| Compound | Space group | Theory | Result |
|---|---|---|---|
| Ba5P4 | Cmce | r2SCAN+rVV10 and r2SCAN | hole Frohlich coupling 1.73; hole polaron binding 42 meV; hole polaron mass 1.1 m_e; mean longitudinal polar phonon 23 meV |
| ferroelectric LiNbO3 | R3c | r2SCAN | hole Frohlich coupling 3.86; hole polaron binding 346 meV; mean longitudinal polar phonon 85 meV |
| NaSbP2S6 | P21 | r2SCAN | hole Frohlich coupling 4.73; hole polaron binding 106 meV; mean longitudinal polar phonon 21 meV |
| Zr3N4 | Pnma | r2SCAN | hole Frohlich coupling 1.09; hole polaron binding 80 meV; hole polaron mass 0.97 m_e; mean longitudinal polar phonon 73 meV |
| Dy3NTe3 | P21/c | r2SCAN+rVV10 and r2SCAN | hole Frohlich coupling 1.07; hole polaron binding 26 meV; hole polaron mass 0.48 m_e; mean longitudinal polar phonon 24 meV |
| BiRhSe | P213 | r2SCAN | hole Frohlich coupling 0.126; hole polaron binding 2.6 meV; hole polaron mass 0.33 m_e; mean longitudinal polar phonon 20 meV |
| wadeite-type K2TiSi3O9 | - | r2SCAN | hole Frohlich coupling 8.01; mean longitudinal polar phonon 68 meV |
| B4TeO8 | C2/c | r2SCAN | hole Frohlich coupling 5.99; mean longitudinal polar phonon 67 meV |
| WSeS | P-3m1 | r2SCAN+rVV10 and r2SCAN | hole Frohlich coupling 0.011; hole polaron binding 0.36 meV; hole polaron mass 0.72 m_e |